Sc2Si3 (space group Fdd2, No. 43) was studied in r²SCAN, where its CV,m at 50 K equals 12.5 J/(mol K), its CV,m at 100 K equals 52.5 J/(mol K), its CV,m at 200 K equals 96.0 J/(mol K), its CV,m at 298 K equals 110.5 J/(mol K), its CV,m at 600 K equals 121.0 J/(mol K) and its CV,m at 1000 K equals 123.5 J/(mol K).

CsNp2RhS4 (space group Cmcm, No. 63) was studied in r²SCAN, where its energy above the convex hull equals 78 meV atom⁻¹, its E_coh equals 4.99 eV atom⁻¹, its electronic DOS g(EF) equals 0.44 per eV per atom, its γ_band equals 8.32 mJ/(mol K²), its crystallographic density Dx equals 6.95 g/cc and its formation energy per atom including spin-orbit coupling equals -1.618 eV atom⁻¹.

Within r²SCAN, BaCu2F8 (space group C2, No. 5) is found to have a phonon contribution to the entropy (T = 50 K) of 38 J/(mol K), a phonon contribution to the entropy (T = 100 K) of 104 J/(mol K), a phonon contribution to the entropy (T = 200 K) of 217 J/(mol K), a phonon contribution to the entropy (T = 298 K) of 301 J/(mol K), a phonon contribution to the entropy (T = 600 K) of 474 J/(mol K) and a phonon contribution to the entropy (T = 1000 K) of 610 J/(mol K).

Ba4Mo2O7S (space group C2/m, No. 12) was studied in PBEsol+DMFT, where its Sommerfeld coefficient equals 39.17 mJ/(mol K²).

Within r²SCAN, MgWIr2 (space group P4/mmm) is found to have an energy above the convex hull of 5 meV atom⁻¹, an E_coh of 6.36 eV atom⁻¹, an electronic DOS g(EF) of 0.45 per eV per atom, a γ_band of 4.28 mJ/(mol K²), a crystallographic density Dx of 16.43 g/cc and a formation energy per atom including spin-orbit coupling of -0.359 eV atom⁻¹.

Al2TiZn (space group P4/mmm, No. 123) was studied in r²SCAN, where its energy above the convex hull equals 0.0 meV atom⁻¹, its E_coh equals 3.76 eV atom⁻¹, its electronic DOS g(EF) equals 0.30 per eV per atom, its γ_band equals 2.84 mJ/(mol K²) and its crystallographic density Dx equals 4.62 g/cc.

Within PBEsol+DMFT, K2O6RuSc (space group Fm-3m, No. 225) is found to have a Sommerfeld coefficient of 12.58 mJ/(mol K²).

FeCrO3 (space group R3c) was studied in r2SCAN+U, quasi-harmonic to first order, at constant pressure, with the electrons' part, if any, where its Cp(300 K) from r2SCAN+U equals 93.0 J/(mol K).

Within GGA-PBEsol, PtAg (space group P-6m2) is found to have a S_298.15 of 79.94 J/(mol K).

ZrPd2Au (space group Pmmn) was studied in r²SCAN, where its energy above the convex hull equals 14 meV atom⁻¹, its E_coh equals 5.07 eV atom⁻¹, its electronic DOS g(EF) equals 0.39 per eV per atom, its γ_band equals 3.68 mJ/(mol K²), its crystallographic density Dx equals 12.4 g/cc and its formation energy per atom including spin-orbit coupling equals -0.753 eV atom⁻¹.

GaPtV6 (space group Pm-3, No. 200) was studied in r²SCAN, where its energy above the convex hull equals 9 meV atom⁻¹, its E_coh equals 4.95 eV atom⁻¹, its electronic DOS g(EF) equals 0.91 per eV per atom, its γ_band equals 17.20 mJ/(mol K²), its crystallographic density Dx equals 8.67 g/cc and its formation energy per atom including spin-orbit coupling equals -0.385 eV atom⁻¹.

gamma-germanium nitride (Ge3N4) (space group Fd-3m, No. 227) was studied in r2SCAN, harmonic, at constant volume, where its CV(298 K) from r2SCAN harmonic phonons equals 115.5 J/(mol K).